Computed values

tetragonal Sc2CuAu2ZnAl2 (space group No. 115) by r2SCAN -> N_3d(EF) of Sc in states/(eV·Sc atom) 0.36, N_3d(EF) of Cu in states/(eV·Cu atom) 0.044, N_5d(EF) of Au in states/(eV·Au atom) 0.058, N_3d(EF) of Zn in states/(eV·Zn atom) 0.004, N_3p(EF) of Al in states/(eV·Al atom) 0.19
tetragonal Ca3Au2Sn (space group No. 123) by r2SCAN -> N_3d(EF) of Ca in states/(eV·Ca atom) 0.39, N_5d(EF) of Au in states/(eV·Au atom) 0.037, N_5s(EF) of Sn in states/(eV·Sn atom) 0.035, N_5p(EF) of Sn in states/(eV·Sn atom) 0.38